Formula; Symmetry; Theory; Result
Y₆AsP₂Te₃; C2/m; r²SCAN+rVV10; "unit cell volume 624.2 Å³; number of formula units Z 2; volume per atom 26.01 Å³"
MnFe3; Pm-3m; MEAM (force field); unit cell volume (Z = 1) 47.65 Å³
Mg2Au3Zn; P4/mmm; r2SCAN; "unit cell volume 101.0 Å³; number of formula units Z 1"
AsSeBr; P6₃mc; rev-vdW-DF2; "unit cell volume 156.2 Å³; number of formula units Z 2"
InAuNi₂; P4₂/mmc; r2SCAN; unit cell volume (16 atoms) 230.9 Å³
chalcopyrite SnZnAs₂; I-42d; PBEsol; "unit cell volume 401.4 Å³; number of formula units Z 4"
AlIn₂; C2/m; PBEsol; "unit cell volume 272.5 Å³; number of atoms in the cell 12"
LaNaS₂; R-3m; revTPSS; unit cell volume (hexagonal axes, 12 atoms) 305.9 Å³